- PtTeClF (#2): r2SCAN+rVV10 volume of the unit cell 167.2 Å³, number of formula units Z 2, volume per atom 20.90 Å³
- RbCu2Si (P63/mmc): r2SCAN volume of the unit cell 183.3 Å³, number of formula units Z 2
- Hf4AsGeN2 (P-6m2): PBEsol volume of the unit cell (8 atoms) 119.5 Å³
- TaZrHfO6 (#65): r2SCAN volume of the unit cell 382.8 Å³, number of atoms in the cell 36
- ZnPb2O3 (#99): rev-vdW-DF2 volume of the unit cell (12 atoms) 215.3 Å³
- Ir7Ni7Ta4Se2 (#71): r2SCAN+rVV10 volume of the unit cell 585.6 Å³, number of formula units Z 2, volume per atom 14.64 Å³
- PtCo6Mn (#123): PBEsol volume of the unit cell (8 atoms) 88.26 Å³
- In2Al2GaAs5 (C2): PBEsol volume of the unit cell (20 atoms) 495.6 Å³